Task: estimate the HSE06 hybrid DFT result for RuCoNiCu2Al5 [Amm2] (remark: another spin order may be lower).
Answer: magnetic moment 0.78 μB/formula unit

Task: estimate the r2SCAN meta-GGA result for Cs4HgP2 [R-3m].
Answer: magnetic moment 0.00 μB/formula unit

Q: What does vdW-DF-cx give for MoSn2 [P6222]?
A: The magnetic moment is 0.00 μB/formula unit.

Task: estimate the r2SCAN meta-GGA result for CsGa2O4Rb [No. 82].
Answer: magnetic moment 0.00 μB/formula unit

Task: estimate the r²SCAN+rVV10 result for β-MgMoO4 [C2/m].
Answer: magnetic moment 0.00 μB/formula unit

Task: estimate the r2SCAN meta-GGA result for HfIrO6Sr2 [No. 12].
Answer: magnetic moment 1.0 μB/formula unit

Q: What does r2SCAN meta-GGA give for AgNbF7 [P1] (remark: the magnetic order is undecided)?
A: The magnetic moment is 1.00 μB/formula unit.

Task: estimate the r²SCAN+rVV10 result for As4CaSr5 [No. 43].
Answer: magnetic moment 0.00 μB/formula unit